KBaMoF$_{6}$ (No. 163)
functional: r2SCAN+U
hole mass (in the ab plane): 42 m_e

NaLa$_{4}$Pd$_{15}$ (No. 166)
functional: r2SCAN meta-GGA
energy of formation: -0.65 eV/atom

Zr$_{4}$InGeN$_{2}$ (No. 187)
functional: r2SCAN meta-GGA
quadrupole coupling size (Ge): 85.7 MHz
highest NQR line (Ge): 14.3 MHz
field gradient Vzz (N): -0.14 ×10²¹ V/m²
field gradient's asymmetry (N): 0.00
quadrupole coupling size (N): 0.067 MHz
highest NQR line (N): 0.050 MHz

KAlTe$_{2}$ (No. 140)
functional: HSE06 hybrid DFT
calculated band gap: 2.51 eV

HfSiO$_{4}$ glass, Mo replacing Si, arithmetic mean over sites
functional: HSE06 hybrid DFT
remark: this method failed its lab check; a learned potential made the glass
effective correlation energy U (charge +1): 1.01 eV
effective correlation energy U (charge 0): 1.07 eV

Tl$_{2}$Cd$_{2}$TeO$_{6}$ (No. 12)
functional: r2SCAN meta-GGA
distance to the next valence band: 0.50 eV

AuBrF$_{2}$ (No. 12)
functional: r2SCAN+rVV10
energy above hull: 7 meV/atom
cohesive energy: 2.63 eV/atom
density: 6.72 g/cm³
formation energy with spin-orbit coupling: -0.876 eV/atom

TiPdCuAu (No. 119)
functional: r2SCAN meta-GGA
quadrupole coupling size (Pd): 86.4 MHz
highest NQR line (Pd): 25.9 MHz
field gradient Vzz (Cu): -0.07 ×10²¹ V/m²
field gradient's asymmetry (Cu): 0.00
quadrupole coupling size (Cu): 0.384 MHz
highest NQR line (Cu): 0.192 MHz

LaPt$_{2}$Ga (No. 166)
functional: DFT (PBEsol)
lowest optical phonon at the zone centre (negative if imaginary): 89.55 cm⁻¹
resistivity from phonons at 300 K (in the basal plane): 15.00 μΩ cm
resistivity from phonons at 300 K (along c): 31.97 μΩ cm
electron-phonon coupling constant λ: 0.476
electrons' mean free path at 300 K: 7.254 nm

CaZnGa$_{4}$O$_{8}$ (No. 216)
functional: DFT (PBEsol)
remark: doubtful
hole mass (harmonic mean over directions): 3.869 m_e

Zr$_{6}$CoPd (No. 139)
functional: r2SCAN meta-GGA
states at the Fermi level per eV per atom of its element (Zr 4d): 0.80
states at the Fermi level per eV per atom of its element (Co 3d): 0.34
states at the Fermi level per eV per atom of its element (Pd 4d): 0.32

CuAu(101)–AlN(10$\bar{1}$0) interface
functional: r2SCAN+rVV10
remark: this method failed its lab check
work of separation: 1.96 J/m²
work of adhesion (at most twice the metal's surface energy): 1.96 J/m²
contact angle: 67 degrees

ordered HfGa$_{0.5}$Al$_{1.5}$ (No. 166)
functional: r2SCAN meta-GGA
remark: metallic, and in good metals electrons carry most of the heat
electronic thermal conductivity by Wiedemann Franz at 300 K (PBEsol): 24 W/(m K)
bulk over shear modulus: 1.25
longitudinal sound speed: 5.64 km/s
transverse sound speed: 3.51 km/s
mean sound speed: 3.87 km/s
Debye temperature: 449 K
minimum lattice thermal conductivity: 1.1 W/(m K)

Cd$_{2}$PtI$_{8}$ (No. 12)
functional: r2SCAN+rVV10
energy of formation: -0.41 eV/atom

AlGaN$_{2}$(10$\bar{1}$0) with a Zr$_{3}$In overlayer
functional: r2SCAN meta-GGA
interface energy: -0.83 J/m²

CsSr$_{2}$YBr$_{8}$ (No. 10)
functional: r2SCAN+rVV10
mean electron mass: 7.30 m_e

VFe$_{3}$ (No. 221), +0.5% strain applied along the [111] axis
functional: DFT (PBEsol)
remark: doubtful; without LO-TO splitting
top optical phonon: 331 cm-1

PtPd$_{2}$Ga (No. 69)
functional: r2SCAN meta-GGA
density: 13.32 g/cm³
mean distance to the nearest neighbour: 2.563 Å
lattice constant a: 7.452 Å
lattice constant b: 7.734 Å
lattice constant c: 8.266 Å
mean distance from the Ga site to its 12 nearest neighbours: 2.779 Å

AgCu$_{2}$ThCl$_{8}$ (No. 2)
functional: r2SCAN+rVV10 shifted to the HSE06 gap
refractive index at 589 nm (at 48° from c): 1.77
refractive index at 589 nm (at 53° from b): 1.79
refractive index at 589 nm (at 44° from c): 1.94

Pd$_{9}$Ni$_{2}$S (No. 123)
functional: PBEsol+DMFT
largest lasting moment of a d shell in the paramagnet: 0.740 μB
largest instantaneous moment of a d shell: 1.046 μB

rhombohedral Ti4KN5 (No. 166)
functional: r2SCAN meta-GGA
bulk modulus: 199 GPa

Sc$_{2}$GaSb (No. 63)
functional: r2SCAN meta-GGA
interband ε2 (3 eV): 12
interband ε2 (5 eV): 9.4

Al$_{2}$B$_{2}$P$_{3}$Sb (No. 160)
functional: HSE06 hybrid DFT
calculated band gap: 1.20 eV

Al2SiS (I-42d)
functional: r2SCAN meta-GGA
lowest optical phonon at the zone centre (negative if imaginary): 128.6 cm⁻¹
mean lattice thermal conductivity at 300 K: 23.85 W/(m K)
lattice thermal conductivity across the c axis at 300 K: 24.07 W/(m K)
lattice thermal conductivity along the c axis at 300 K: 23.41 W/(m K)
mean lattice thermal conductivity at 300 K with a single isotope of each element: 24.02 W/(m K)